First-principles data

PBEsol+DMFT run on V₂PdAuS₄ in P312 finished: linear specific heat coefficient γ = 14.776 mJ/(mol K²)
PBEsol+DMFT run on RuVCoGa in F-43m, on the lattice of RuFeCoGa finished: linear specific heat coefficient γ = 27.844 mJ/(mol K²)
r2SCAN+rVV10 run on C₄H₂N₃O₄Rb in P2₁/c finished: lattice vibrational entropy at 50 K = 29 J/(mol K), lattice vibrational entropy at 100 K = 76 J/(mol K), lattice vibrational entropy at 200 K = 153 J/(mol K), lattice vibrational entropy at 298 K = 211 J/(mol K), lattice vibrational entropy at 600 K = 357 J/(mol K), lattice vibrational entropy at 1000 K = 498 J/(mol K)
DFT (r2SCAN) run on CsCl-type LuCd in Pm-3m finished: formation energy relative to the convex hull = 0.0 meV/atom, cohesive energy (E_coh) = 3.02 eV per atom, DOS at the Fermi level = 0.60 per eV per atom, bare Sommerfeld coefficient = 2.84 mJ/(mol K²), crystal density = 9.87 g/cc
r2SCAN+rVV10 run on IrAsS₄ in C2/m finished: heat capacity Cv at 50 K = 19.8 J/(mol K), heat capacity Cv at 100 K = 60.6 J/(mol K), heat capacity Cv at 200 K = 112.8 J/(mol K), heat capacity Cv at 298 K = 130.8 J/(mol K), heat capacity Cv at 600 K = 144.6 J/(mol K), heat capacity Cv at 1000 K = 147.6 J/(mol K)
DFT (r2SCAN) run on L10 FePd in P4/mmm finished: heat capacity Cv at 50 K = 13.2 J/(mol K), heat capacity Cv at 100 K = 32.0 J/(mol K), heat capacity Cv at 200 K = 44.2 J/(mol K), heat capacity Cv at 298 K = 47.2 J/(mol K), heat capacity Cv at 600 K = 49.2 J/(mol K), heat capacity Cv at 1000 K = 49.6 J/(mol K)
DFT (r2SCAN) run on Ti4Ni15Ga in P4/mmm finished: formation energy relative to the convex hull = 2 meV/atom, cohesive energy (E_coh) = 5.00 eV per atom, DOS at the Fermi level = 0.27 per eV per atom, bare Sommerfeld coefficient = 12.6 mJ/(mol K²), crystal density = 8.38 g/cc
DFT (r2SCAN) run on Ti₂Pt₂AlSb in I4̄2d finished: heat capacity Cv at 50 K = 33.6 J/(mol K), heat capacity Cv at 100 K = 82.8 J/(mol K), heat capacity Cv at 200 K = 124.8 J/(mol K), heat capacity Cv at 298 K = 137.4 J/(mol K), heat capacity Cv at 600 K = 146.4 J/(mol K), heat capacity Cv at 1000 K = 148.8 J/(mol K)
r2SCAN+rVV10 run on Cs₂TlCl₄ in I4/mmm finished: formation energy relative to the convex hull = 50 meV/atom, cohesive energy (E_coh) = 3.10 eV per atom, DOS at the Fermi level = 0.12 per eV per atom, bare Sommerfeld coefficient = 2.03 mJ/(mol K²), crystal density = 4.04 g/cc, formation enthalpy with spin-orbit coupling = -1.774 eV per atom
DFT (r2SCAN) run on AgCuS in Pnma finished: lattice vibrational entropy at 50 K = 27.6 J/(mol K), lattice vibrational entropy at 100 K = 57.0 J/(mol K), lattice vibrational entropy at 200 K = 98.1 J/(mol K), lattice vibrational entropy at 298 K = 125.4 J/(mol K), lattice vibrational entropy at 600 K = 176.1 J/(mol K), lattice vibrational entropy at 1000 K = 213.9 J/(mol K)
PBEsol+DMFT run on Sc₃RuAg₂ in P4/mmm, -1% axial strain in the [001] direction finished: linear specific heat coefficient γ = 8.568 mJ/(mol K²)
r2SCAN, harmonic run on Sc₃NiC₄ in Immm finished: vib. entropy (298 K, r2SCAN) = 124.0 J/(mol K), r2SCAN frequency of the highest-lying Γ phonon before the LO-TO correction = 1039 1/cm, r2SCAN most negative phonon frequency (0 if no imaginary modes) = 0 1/cm, frequency of the lowest-lying optic mode at the Brillouin-zone centre (r²SCAN, imaginary taken as negative) = 200 1/cm, avg. phonon freq. (DFT, r2SCAN) = 409 1/cm, r2SCAN ZPE = 76.0 meV/atom
DFT (r2SCAN) run on CoNi₃Ge₂ in P1̄ finished: formation energy relative to the convex hull = 81 meV/atom, cohesive energy (E_coh) = 4.55 eV per atom, DOS at the Fermi level = 0.37 per eV per atom, bare Sommerfeld coefficient = 5.28 mJ/(mol K²), crystal density = 8.79 g/cc
r2SCAN+rVV10 run on glassy (Al₂O₃)₀.₄₂₉(SrO)₀.₅₇₁ (remark: a learned potential made the glass) finished: S_vib at T = 300 K = 2.30 k_B per atom, zero-point vibrational energy (ZPVE) = 75.7 meV/atom
DFT (r2SCAN) run on Co₃Ni₁₃ in Amm2 finished: formation energy relative to the convex hull = 38 meV/atom, cohesive energy (E_coh) = 4.64 eV per atom, DOS at the Fermi level = 1.31 per eV per atom, bare Sommerfeld coefficient = 49.6 mJ/(mol K²), crystal density = 9.24 g/cc
DFT (r2SCAN) run on Heusler Co₂FeSn in Fm3̄m finished: formation energy relative to the convex hull = 59 meV/atom, cohesive energy (E_coh) = 4.40 eV per atom, DOS at the Fermi level = 0.14 per eV per atom, bare Sommerfeld coefficient = 1.36 mJ/(mol K²), crystal density = 9.17 g/cc, formation enthalpy with spin-orbit coupling = -0.050 eV per atom
PBEsol+DMFT run on BaRuN₃ in Pmc2₁ finished: linear specific heat coefficient γ = 4.205 mJ/(mol K²)
DFT (r2SCAN) run on Pd₅Ge₂ in C2/c finished: formation energy relative to the convex hull = 49 meV/atom, cohesive energy (E_coh) = 4.47 eV per atom, DOS at the Fermi level = 0.30 per eV per atom, bare Sommerfeld coefficient = 4.97 mJ/(mol K²), crystal density = 10.46 g/cc
PBEsol+DMFT run on VB in Pnma finished: linear specific heat coefficient γ = 1.546 mJ/(mol K²)
DFT (r2SCAN) run on BiSc₃S₆ in P2₁/m finished: lattice vibrational entropy at 50 K = 29 J/(mol K), lattice vibrational entropy at 100 K = 89 J/(mol K), lattice vibrational entropy at 200 K = 207 J/(mol K), lattice vibrational entropy at 298 K = 294 J/(mol K), lattice vibrational entropy at 600 K = 460 J/(mol K), lattice vibrational entropy at 1000 K = 586 J/(mol K)
r2SCAN+rVV10 run on Cu2CdGeTeSe3 in Cm finished: heat capacity Cv at 50 K = 78.4 J/(mol K), heat capacity Cv at 100 K = 141.6 J/(mol K), heat capacity Cv at 200 K = 180.8 J/(mol K), heat capacity Cv at 298 K = 190.4 J/(mol K), heat capacity Cv at 600 K = 197.6 J/(mol K), heat capacity Cv at 1000 K = 198.4 J/(mol K)
r2SCAN+rVV10 run on BaAl2Cl8 in P2/c finished: heat capacity Cv at 50 K = 106 J/(mol K), heat capacity Cv at 100 K = 170 J/(mol K), heat capacity Cv at 200 K = 224 J/(mol K), heat capacity Cv at 298 K = 246 J/(mol K), heat capacity Cv at 600 K = 266 J/(mol K), heat capacity Cv at 1000 K = 272 J/(mol K)
r2SCAN+rVV10 run on CaAl2Si2-type BaCd₂As₂ in P3̄m1 finished: lattice vibrational entropy at 50 K = 34.0 J/(mol K), lattice vibrational entropy at 100 K = 90.0 J/(mol K), lattice vibrational entropy at 200 K = 165.5 J/(mol K), lattice vibrational entropy at 298 K = 213.5 J/(mol K), lattice vibrational entropy at 600 K = 299.5 J/(mol K), lattice vibrational entropy at 1000 K = 362.5 J/(mol K)
r2SCAN+rVV10, harmonic, at constant volume run on Cd₄AsPI₂ in I4̄2m finished: Cv (r2SCAN, harmonic, T = 298 K) = 191.2 J/(mol K)